When orthorhombic Ga1 Pd1 Sc3 (Cmcm) is calculated with r2SCAN, the mean Bader basin volume (Sc) is 13.9 Å³, the mean Bader basin volume (Pd) is 28.2 Å³ and the mean Bader basin volume (Ga) is 26.2 Å³.

We ran r2SCAN on orthorhombic In2 La1 Pt1 (Cmcm) and found that its mean Bader basin volume (La) is 23.1 Å³, its mean Bader basin volume (Pt) is 26.6 Å³ and its mean Bader basin volume (In) is 22.7 Å³.